Calculated properties

| Formula | Symmetry | Theory | Result |
|---|---|---|---|
| Au4ZnIn | Imma | DFT (r2SCAN) | per-atom electron population of the occupied Au(5d) states 9.7; band center ε_5d − E_F of occupied Au states -4.65 eV; per-atom electron population of the occupied Zn(3d) states 10; band center ε_3d − E_F of occupied Zn states -7.61 eV; per-atom electron population of the occupied In(5s) states 1.3; band center ε_5s − E_F of occupied In states -5.88 eV |
| C13H10BrNO2 | P-1 | r2SCAN+rVV10 | per-atom electron population of the occupied C(2p) states 2.7; centre of gravity of the occupied C 2p states with respect to the top of the valence band -5.35 eV; per-atom electron population of the occupied H(1s) states 0.7; centre of gravity of the occupied H 1s states with respect to the top of the valence band -5.76 eV; per-atom electron population of the occupied O(2p) states 4.5; centre of gravity of the occupied O 2p states with respect to the top of the valence band -4.27 eV |
| K2ZnS2 | Ibam | r2SCAN+rVV10 | per-atom electron population of the occupied K(3p) states 6.0; centre of gravity of the occupied K 3p states with respect to the top of the valence band -13.07 eV; per-atom electron population of the occupied Zn(3d) states 10; centre of gravity of the occupied Zn 3d states with respect to the top of the valence band -5.67 eV; per-atom electron population of the occupied S(3p) states 5.3; centre of gravity of the occupied S 3p states with respect to the top of the valence band -1.26 eV |
| BeSiAsP | I212121 | DFT (r2SCAN) | per-atom electron population of the occupied Si(3p) states 2.4; per-atom electron population of the occupied As(4s) states 1.4; centre of gravity of the occupied As 4s states with respect to the top of the valence band -11.11 eV; per-atom electron population of the occupied As(4p) states 3.6; centre of gravity of the occupied As 4p states with respect to the top of the valence band -3.13 eV; per-atom electron population of the occupied P(3p) states 3.7 |